{"compound": "Y6RhSe5", "space_group": "C2/m", "method": "DFT (r2SCAN)", "mean Bader charge (Y) [e]": 1.73, "mean Bader charge (Rh) [e]": -2.65, "mean Bader charge (Se) [e]": -1.54}
{"compound": "AlPdSr", "space_group": "P4/nmm, no. 129", "method": "DFT (r2SCAN)", "mean Bader charge (Sr) [e]": 1.27, "mean Bader charge (Pd) [e]": -2.66, "mean Bader charge (Al) [e]": 1.39}
{"compound": "Ir3RuCr4", "space_group": "I4/mmm, no. 139", "method": "DFT (r2SCAN)", "mean Bader charge (Cr) [e]": 0.89, "mean Bader charge (Ru) [e]": -0.51, "mean Bader charge (Ir) [e]": -1.02}
{"compound": "CuPt2Rh", "space_group": "R-3m, no. 166", "method": "DFT (r2SCAN)", "mean Bader charge (Rh) [e]": 0.15, "mean Bader charge (Pt) [e]": -0.24, "mean Bader charge (Cu) [e]": 0.34}
{"compound": "Ba3Pu2O7", "space_group": "C2/m", "method": "r²SCAN+U", "mean Bader charge (Ba) [e]": 1.56, "mean Bader charge (Pu) [e]": 2.37, "mean Bader charge (O) [e]": -1.35}
{"compound": "C17H19NO2", "space_group": "P-1, no. 2", "method": "r²SCAN+rVV10", "mean Bader charge (C) [e]": 0.16, "mean Bader charge (H) [e]": 0.04, "mean Bader charge (O) [e]": -1.15, "mean Bader charge (N) [e]": -1.31}
{"compound": "Pd8In2Bi", "space_group": "P4/mmm", "method": "DFT (r2SCAN)", "mean Bader charge (Pd) [e]": -0.28, "mean Bader charge (In) [e]": 0.85, "mean Bader charge (Bi) [e]": 0.54}
{"compound": "SnHfO3", "space_group": "R-3, no. 148", "method": "r²SCAN+rVV10", "mean Bader charge (Hf) [e]": 2.68, "mean Bader charge (Sn) [e]": 1.41, "mean Bader charge (O) [e]": -1.36}
{"compound": "Al2RhCo", "space_group": "P4/mmm, no. 123", "method": "DFT (r2SCAN)", "mean Bader charge (Co) [e]": -1.93, "mean Bader charge (Rh) [e]": -2.14, "mean Bader charge (Al) [e]": 2.03}
{"compound": "RaPb3F8", "space_group": "I4/mmm", "method": "DFT (r2SCAN)", "mean Bader charge (Ra) [e]": 1.75, "mean Bader charge (Pb) [e]": 1.62, "mean Bader charge (F) [e]": -0.83}
{"compound": "C8H4N4O2Pb", "space_group": "C2221, no. 20", "method": "r²SCAN+rVV10", "mean Bader charge (Pb) [e]": 1.44, "mean Bader charge (C) [e]": 0.32, "mean Bader charge (O) [e]": -1.26, "mean Bader charge (N) [e]": -0.46, "mean Bader charge (H) [e]": 0.09}
{"compound": "GaRhMoO6", "space_group": "P42nm", "method": "DFT (r2SCAN)", "mean Bader charge (Ga) [e]": 2.05, "mean Bader charge (Rh) [e]": 1.52, "mean Bader charge (Mo) [e]": 2.85, "mean Bader charge (O) [e]": -1.07}